DFT results

Within r²SCAN, Al3PtNi2Zr3 (#189) is found to have an E_above_hull of 26 meV per atom, a cohesive energy of the solid of 5.56 eV per atom, a N(EF) of 0.77 per eV per atom, a bare Sommerfeld coefficient of 16.38 mJ/(mol K²), a D_calc of 7.45 g cm⁻³ and a DFT+SOC formation energy of -0.805 eV per atom.
YMg2 (#139) was studied in PET-OMAD-S (machine-learned potential) (remark: doubtful: it relaxed to a cell whose proportions differ from the given one's by over 8%), where its lowest optical phonon frequency at Γ (imaginary shown as negative) equals 151.6 cm^-1, its mean coefficient of linear thermal expansion at T = 300 K equals 21.07 ppm/°C, its Grüneisen constant γ at 300 K equals 1.500, its Cp (300 K) equals 73.38 J/(mol K) and its entropy (298.15 K) equals 107.52 J/(mol K).
Sr2Mg3Zn2 (C2/m) was studied in r²SCAN, where its E_above_hull equals 17 meV per atom, its cohesive energy of the solid equals 1.81 eV per atom, its N(EF) equals 0.63 per eV per atom, its bare Sommerfeld coefficient equals 10.29 mJ/(mol K²) and its D_calc equals 3.31 g cm⁻³.
Within r²SCAN, PtIrTi2 (#123) is found to have an E_above_hull of 26 meV per atom, a cohesive energy of the solid of 6.50 eV per atom, a N(EF) of 0.75 per eV per atom, a bare Sommerfeld coefficient of 7.08 mJ/(mol K²), a D_calc of 13.23 g cm⁻³ and a DFT+SOC formation energy of -0.946 eV per atom.
InPt2Sb (#57) was studied in r²SCAN, where its E_above_hull equals 7 meV per atom, its cohesive energy of the solid equals 4.64 eV per atom, its N(EF) equals 0.38 per eV per atom, its bare Sommerfeld coefficient equals 3.60 mJ/(mol K²), its D_calc equals 12.73 g cm⁻³ and its DFT+SOC formation energy equals -0.529 eV per atom.
Co3Sc2Ge (#194) was studied in r²SCAN, where its E_above_hull equals 15 meV per atom, its cohesive energy of the solid equals 4.82 eV per atom, its N(EF) equals 0.51 per eV per atom, its bare Sommerfeld coefficient equals 7.20 mJ/(mol K²) and its D_calc equals 6.51 g cm⁻³.
Co19Ge12 (P1) was studied in r²SCAN, where its E_above_hull equals 59 meV per atom, its cohesive energy of the solid equals 4.42 eV per atom, its N(EF) equals 0.47 per eV per atom, its bare Sommerfeld coefficient equals 34.4 mJ/(mol K²) and its D_calc equals 8.67 g cm⁻³.
Sn4CuCo2 (10-11) (#166) (3.5 Å film) was studied in PBEsol+DMFT, where its Sommerfeld parameter γ equals 17.962 mJ/(mol K²).